Computed values

K2O8P2Zr (P-3) was studied in r2SCAN+rVV10, where its unit cell volume equals 204.8 Å³ and its number of atoms in the cell equals 13.
Within PET-OMAD-S (machine-learned potential), Ag2BrI (P4/mmm) is found to have a conventional cell volume of 99.73 Å³ and a number of atoms in the cell of 4.
In2MgS2Se2 (R-3m) was studied in HSE06+D3, where its unit cell volume (hexagonal axes, 21 atoms) equals 514.3 Å³.
Within OFR2, CuPt-type GaInP2 is found to have a volume of the unit cell (hexagonal axes) of 272.5 Å³ and a number of formula units Z of 3.
Within DFT (r2SCAN), O8SiSn6 (F-43m) is found to have a volume of the conventional unit cell (Z = 4) of 1111 Å³.
Cl2CoH4O2 (C2/m) was studied in rSCAN, where its unit cell volume equals 213.1 Å³ and its number of formula units Z equals 2.
Within MACE-MPA-0 (machine-learned potential), AuBa2P (R-3m) is found to have a cell volume V (hexagonal axes) of 451.2 Å³ and a number of atoms in the cell of 12.
Within DFT-PBEsol, SSeSn2 (R-3m) is found to have a volume of the conventional unit cell (hexagonal axes, 12 atoms) of 298.1 Å³ and a volume per atom of 24.84 Å³.
Within DFT-PBEsol, B6P4SbAs (C222) is found to have a volume of the unit cell (24 atoms) of 308.0 Å³ and a volume per atom of 12.83 Å³.
Au2B2Ba (I4/mmm) was studied in DFT (r2SCAN), where its conventional cell volume equals 197.3 Å³ and its number of formula units Z equals 2.
Within SevenNet-l3i5 (machine-learned potential), W2RuIr (I4/mmm) is found to have a volume of the unit cell (Z = 2) of 121.9 Å³.
AgK4Na3O4 (I-42m) was studied in DFT-PBEsol, where its volume of the unit cell (Z = 2) equals 394.1 Å³ and its volume per atom equals 16.42 Å³.
LiO8Sb3 (P2) was studied in DFT (LDA), where its unit cell volume (Z = 1) equals 130.3 Å³.
Within MACE-MPA-0 (machine-learned potential), Ge5SSe3Te (R3m) is found to have a unit-cell volume (hexagonal axes) of 720.6 Å³ and a number of formula units Z of 3.
Within DFT-PBE, AgLiNb2O6 (R3) is found to have a cell volume (hexagonal axes, 30 atoms) of 382.5 Å³ and a volume per atom of 12.75 Å³.
O8TiZr3 (Pm-3m) was studied in DFT (r2SCAN), where its cell volume V equals 126.7 Å³ and its number of atoms in the cell equals 12.
Within r2SCAN+rVV10, Ba2GeS5Y (Cmc2_1) is found to have a cell volume V of 948.6 Å³ and a number of atoms in the cell of 36.
Within DFT-PBEsol, RhTi3 (Pm-3n) is found to have a conventional cell volume (Z = 2) of 121.5 Å³.
tetragonal SrSnO3 (I4/mcm) was studied in rSCAN, where its unit-cell volume (20 atoms) equals 265.1 Å³.
BNS2Y4 (P2/m) was studied in DFT-PBEsol, where its unit-cell volume equals 147.2 Å³, its number of formula units Z equals 1 and its volume per atom equals 18.40 Å³.
Within hybrid DFT (HSE06), Na2O6SeZr (R-3) is found to have a cell volume V (hexagonal axes, Z = 3) of 329.3 Å³ and a volume per atom of 10.98 Å³.
Within PET-OMAD-S (machine-learned potential), CoAs2 (P21/c) is found to have a volume of the unit cell (12 atoms) of 181.3 Å³.
Within DFT-PBE, Ni5S8 (C2/m) is found to have a volume of the conventional unit cell of 404.0 Å³ and a number of atoms in the cell of 26.
Within DFT-PBEsol, Al3NiRu2 (Cmmm) is found to have a unit cell volume of 152.7 Å³, a number of atoms in the cell of 12 and a volume per atom of 12.73 Å³.